crystal  symmetry  method  result
orthorhombic bismuth indate  Pna21, #33  HSEsol  unit cell volume (Z = 4) 274.6 Å³
monoclinic ZrHf3S8  P2/m, #10  PET-OMat-S+D3(BJ) (machine-learned potential)  unit cell volume 265.2 Å³; number of formula units Z 1
tetragonal SnGa2In  P4/nmm, #129  r2SCAN  unit cell volume 183.5 Å³; number of formula units Z 2
monoclinic Sn2ZnMg2  P2/c, #13  PET-OMAD-S (machine-learned potential)  unit cell volume 231.6 Å³; number of formula units Z 2
monoclinic CuCa3Si3  C2/m, #12  r2SCAN  unit cell volume (Z = 4) 598.4 Å³
tetragonal ZnIr2Si  P4/mmm, #123  r2SCAN  unit cell volume 53.36 Å³; number of formula units Z 1
monoclinic magnesium metavanadate  C2/m, #12  PET-OMAD-S (machine-learned potential)  unit cell volume 236.0 Å³; number of formula units Z 2
MnGeO3  Pbca  optB88-vdW  unit cell volume (80 atoms) 991.2 Å³; volume per atom 12.39 Å³
tetragonal Ti2SiGeO8  I-4m2, #119  HSE06  unit cell volume 239.9 Å³; number of formula units Z 2
orthorhombic AlCdSbTe  Pmn21, #31  r2SCAN  unit cell volume 256.1 Å³; number of formula units Z 2; volume per atom 32.01 Å³
trigonal NbTaC  P-3m1, #164  r2SCAN  unit cell volume 83.81 Å³; number of formula units Z 2
AsBiO4  Cmcm  PBE  unit cell volume 390.8 Å³; number of formula units Z 4
CsCaMnBr5  C2/c  r2SCAN+U+rVV10  unit cell volume (32 atoms) 1169 Å³
orthorhombic TiZr2HfN2  Amm2, #38  SCAN  unit cell volume 178.4 Å³; number of formula units Z 2; volume per atom 14.87 Å³
hexagonal PbPtTh  P-62m, #189  PBEsol  unit cell volume (9 atoms) 215.0 Å³
MoAl5  P6322  HSE06  unit cell volume (Z = 2) 181.9 Å³
trigonal TiSr20O21  P-3, #147  r2SCAN  unit cell volume (Z = 1) 705.2 Å³; volume per atom 16.79 Å³
tetragonal NpAsTe  P4/nmm, #129  CHGNet 0.3.0 (machine-learned potential)  unit cell volume (6 atoms) 148.5 Å³
rock-salt sodium bromide  -  r2SCAN  unit cell volume 208.6 Å³; number of formula units Z 4; volume per atom 26.08 Å³
Sr5Ca  Cmmm  r2SCAN  unit cell volume 651.5 Å³; number of atoms in the cell 12; volume per atom 54.29 Å³
rhombohedral ScLuSe2  R3m, #160  PBEsol  unit cell volume (hexagonal axes) 247.8 Å³; number of formula units Z 3
rhombohedral Bi2PbS4  R-3m, #166  r2SCAN+rVV10  unit cell volume (hexagonal axes) 549.8 Å³; number of atoms in the cell 21
orthorhombic InZnPd  Cmcm, #63  r2SCAN  unit cell volume (Z = 4) 207.0 Å³
orthorhombic ZnHgCd2Se4  Amm2, #38  LDA  unit cell volume 418.4 Å³; number of formula units Z 2